Computed values

Crystal	Space group	Case	Theory	Result
Cu₂ZrSe₂S	#12	-	r2SCAN	ΔHf -0.93 eV per atom
half-Heusler MnPdSb	#216	-	r2SCAN with spin–orbit coupling	Mn orbital moment for magnetization along the a axis 0.014 Bohr magnetons; Pd orbital moment for magnetization along the a axis 0.004 Bohr magnetons
ordered In₀.₂Al₀.₈P₀.₄As₀.₆	#44	Al-site Mg (MgAl) (site 1 of 4), substitution level 1/12	PBEsol	energy of substitution 0.81 eV
Sr₂YAlS₅	#36	-	r2SCAN	average electron effective mass 0.52 m₀